Simulation summary

* tetragonal InGa2P3 in I-4m2: HSE06 calculated direct gap E_g,dir 2.050 eV
* cubic Ba6In2NF in Fm-3m: r2SCAN+rVV10 μ_In 0.34 Bohr magnetons
* monoclinic Sc5SiTe5(20-1) surface in C2/m, outermost layer Sc, subsurface 3 Te: r2SCAN+rVV10 workfunction 4.13 eV
* orthorhombic Y2SiO4Se in Pbcm, CB electrons: r2SCAN with spin–orbit coupling thermopower at 300 K for a doping level of 1e+18 cm⁻³ -606 uV/K, thermopower at 300 K for a doping level of 1e+19 cm⁻³ -408 uV/K, thermopower at 300 K for a doping level of 1e+20 cm⁻³ -218 uV/K, thermopower at 300 K for a doping level of 1e+21 cm⁻³ -79 uV/K
* tetragonal Ta5W4Zn in P4/mmm: r2SCAN C11 333 GPa, C12 203 GPa, C13 173 GPa, C33 339 GPa, C44 69.3 GPa, C66 74.8 GPa
* beta-zinc molybdenum oxide, Ge substitutional on Mo (Ge_Mo), 1-in-4 replacement: r2SCAN substitution energy 5.70 eV
* Sr3ZrV2O9 in C2: r2SCAN+U and HSE06 total (electronic + ionic) dielectric constant 55.6
* rhombohedral KZn2(BO3)Cl2 in R32, O-site vacancy (V_O): r2SCAN with HSE06 band edges (remark: further charges may be stable) spectral width of the emission at T = 300 K (e⁻ capture, initial q = +2) 0.74 eV
* cubic Sr2TmReO6 in Fm-3m: r2SCAN DOS at E_F 0.33 per eV per atom
* cubic GaSb(110) grown on antifluorite Na2O(110): r2SCAN+rVV10 work of separation per unit area 0.770 J/m², shortest interatomic distance across the interface 1.84 Å, interface dipole 2.21 eV
* tetragonal Al2SiS in I-42d: HSE06 with spin–orbit coupling thermopower S (undoped, T = 900 K) -506 uV/K
* rhombohedral ScAgSeTe in R-3m, 0.5 GPa: r2SCAN wavenumber of the lowest-lying optical phonon at the Brillouin zone centre (negative if imaginary) 56.11 1/cm, average ε_∞ 11.29, long-wavelength refractive index n_∞ averaged over polarisation directions 3.360